DFT results

AuF (P2₁/m)
functional: r²SCAN+rVV10
reflectivity at 450 nm: 32 %
reflectivity at 550 nm: 35 %
reflectivity at 633 nm: 35 %
reflectivity at 650 nm: 35 %

Y₂MoCoSi₂C (Cm)
functional: DFT-r2SCAN
reflectivity at 450 nm: 47 %
reflectivity at 550 nm: 47 %
reflectivity at 633 nm: 50 %
reflectivity at 650 nm: 50 %

ScAgSb₂ (P4/nmm)
functional: DFT-r2SCAN
reflectivity at 450 nm: 54 %
reflectivity at 550 nm: 52 %
reflectivity at 633 nm: 53 %
reflectivity at 650 nm: 54 %

TaNbAu (P2₁/m)
functional: DFT-r2SCAN
reflectivity at 450 nm: 54 %
reflectivity at 550 nm: 56 %
reflectivity at 633 nm: 60 %
reflectivity at 650 nm: 61 %

Mg₃Rh₂Cu (Cmmm)
functional: DFT-r2SCAN
reflectivity at 450 nm: 53 %
reflectivity at 550 nm: 61 %
reflectivity at 633 nm: 63 %
reflectivity at 650 nm: 64 %

Zr₄Os₂N (Fd-3m)
functional: DFT-r2SCAN
reflectivity at 450 nm: 52 %
reflectivity at 550 nm: 57 %
reflectivity at 633 nm: 55 %
reflectivity at 650 nm: 56 %

Pd₄Ag₄Au (I4/mmm)
functional: DFT-r2SCAN
reflectivity at 450 nm: 53 %
reflectivity at 550 nm: 59 %
reflectivity at 633 nm: 60 %
reflectivity at 650 nm: 61 %

SrPdZn₁₁ (C2/m)
functional: DFT-r2SCAN
reflectivity at 450 nm: 68 %
reflectivity at 550 nm: 68 %
reflectivity at 633 nm: 72 %
reflectivity at 650 nm: 73 %

Mg₂TiNbN₄ (P2/m)
functional: DFT-r2SCAN
reflectivity at 450 nm: 37 %
reflectivity at 550 nm: 28 %
reflectivity at 633 nm: 22 %
reflectivity at 650 nm: 20 %

Ca₃IrGe₃ (Cmcm)
functional: DFT-r2SCAN
reflectivity at 450 nm: 44 %
reflectivity at 550 nm: 48 %
reflectivity at 633 nm: 47 %
reflectivity at 650 nm: 47 %

SmAsS (Pnma)
functional: DFT-r2SCAN
reflectivity at 450 nm: 36 %
reflectivity at 550 nm: 44 %
reflectivity at 633 nm: 45 %
reflectivity at 650 nm: 44 %

BaRh₂In₂ (Fddd)
functional: DFT-r2SCAN
reflectivity at 450 nm: 48 %
reflectivity at 550 nm: 52 %
reflectivity at 633 nm: 54 %
reflectivity at 650 nm: 55 %

Zr₂SiAs₃ (P-4m2)
functional: DFT-r2SCAN
reflectivity at 450 nm: 51 %
reflectivity at 550 nm: 49 %
reflectivity at 633 nm: 49 %
reflectivity at 650 nm: 49 %

Mg₂Ag₅Al (Pbam)
functional: DFT-r2SCAN
reflectivity at 450 nm: 70 %
reflectivity at 550 nm: 72 %
reflectivity at 633 nm: 71 %
reflectivity at 650 nm: 71 %

ordered Zr₀.₅Ti₁.₅Mn (P4/mmm)
functional: DFT-r2SCAN
reflectivity at 450 nm: 53 %
reflectivity at 550 nm: 54 %
reflectivity at 633 nm: 54 %
reflectivity at 650 nm: 55 %

Y₆SiAs₂Se₃ (C2/m)
functional: DFT-r2SCAN
reflectivity at 450 nm: 29 %
reflectivity at 550 nm: 27 %
reflectivity at 633 nm: 28 %
reflectivity at 650 nm: 28 %

Ti₃In (Pm-3m)
functional: DFT-r2SCAN
reflectivity at 450 nm: 50 %
reflectivity at 550 nm: 55 %
reflectivity at 633 nm: 63 %
reflectivity at 650 nm: 63 %

Ca₂Pt₄ZnGa₃ (P-4m2)
functional: DFT-r2SCAN
reflectivity at 450 nm: 56 %
reflectivity at 550 nm: 63 %
reflectivity at 633 nm: 66 %
reflectivity at 650 nm: 68 %

RuB₄ (Pmmn)
functional: DFT-r2SCAN
reflectivity at 450 nm: 42 %
reflectivity at 550 nm: 45 %
reflectivity at 633 nm: 41 %
reflectivity at 650 nm: 41 %

half-Heusler YPtBi
functional: r²SCAN+rVV10
reflectivity at 450 nm: 53 %
reflectivity at 550 nm: 49 %
reflectivity at 633 nm: 49 %
reflectivity at 650 nm: 49 %

LaPt₄Al (Cmmm)
functional: DFT-r2SCAN
reflectivity at 450 nm: 54 %
reflectivity at 550 nm: 58 %
reflectivity at 633 nm: 59 %
reflectivity at 650 nm: 59 %

YPt2Ge (Cmcm)
functional: DFT-r2SCAN
reflectivity at 450 nm: 49 %
reflectivity at 550 nm: 48 %
reflectivity at 633 nm: 48 %
reflectivity at 650 nm: 48 %

YNiGe₃ (Cmmm)
functional: DFT-r2SCAN
reflectivity at 450 nm: 50 %
reflectivity at 550 nm: 54 %
reflectivity at 633 nm: 56 %
reflectivity at 650 nm: 57 %

PtAlSn (F-43m)
functional: DFT-r2SCAN
reflectivity at 450 nm: 39 %
reflectivity at 550 nm: 26 %
reflectivity at 633 nm: 48 %
reflectivity at 650 nm: 54 %

Ba₃PdAg (Cmcm)
functional: DFT-r2SCAN
reflectivity at 450 nm: 31 %
reflectivity at 550 nm: 47 %
reflectivity at 633 nm: 48 %
reflectivity at 650 nm: 49 %

Pt12AgSn3 (P4/mmm)
functional: DFT-r2SCAN
reflectivity at 450 nm: 59 %
reflectivity at 550 nm: 62 %
reflectivity at 633 nm: 64 %
reflectivity at 650 nm: 65 %

MgNiBi (P4/nmm)
functional: DFT-r2SCAN
reflectivity at 450 nm: 44 %
reflectivity at 550 nm: 39 %
reflectivity at 633 nm: 37 %
reflectivity at 650 nm: 36 %

Ho₂NiAs₂ (P6₃/mmc)
functional: DFT-r2SCAN
reflectivity at 450 nm: 38 %
reflectivity at 550 nm: 41 %
reflectivity at 633 nm: 41 %
reflectivity at 650 nm: 40 %

PdPtZn (I4mm)
functional: DFT-r2SCAN
reflectivity at 450 nm: 54 %
reflectivity at 550 nm: 59 %
reflectivity at 633 nm: 62 %
reflectivity at 650 nm: 63 %

TiPt₇ (I4/mmm)
functional: DFT-r2SCAN
reflectivity at 450 nm: 64 %
reflectivity at 550 nm: 68 %
reflectivity at 633 nm: 70 %
reflectivity at 650 nm: 71 %

Zr₄RuPd (Cmmm)
functional: DFT-r2SCAN
reflectivity at 450 nm: 55 %
reflectivity at 550 nm: 59 %
reflectivity at 633 nm: 60 %
reflectivity at 650 nm: 60 %

Sr₂ZnPtO₆ (R-3)
functional: DFT-r2SCAN
reflectivity at 450 nm: 14 %
reflectivity at 550 nm: 9 %
reflectivity at 633 nm: 16 %
reflectivity at 650 nm: 17 %